Simulation summary

Crystal & Space group & Case & Theory & Average electron mobility perpendicular to the stress at 300 K [cm²/(V s)] \\
\hline
AlBAs2 & P-4m2 & -0.5% uniaxial deformation along [100] & PBEsol on HSE06 bands+SOC & 226.9 \\